## Pt6Ni5Mo (Immm)
r2SCAN + spin-orbit coupling results
spin magnetisation: 0.15 T

## IrAlMnO6 (P-31c)
r2SCAN+U results
rms displacement along one axis at 0 K (Mn): 0.035 Å
rms displacement along one axis at 0 K (Al): 0.044 Å
rms displacement along one axis at 0 K (Ir): 0.024 Å
rms displacement along one axis at 0 K (O): 0.051 Å